DFT results

| compound | space group | theory | states at Fermi level with spin-orbit coupling [per eV per atom] |
|---|---|---|---|
| ScZr2SnC | P4/mmm | DFT (r2SCAN) | 0.63 |
| ScPd2Sn2 | Pmmn | DFT (r2SCAN) | 0.33 |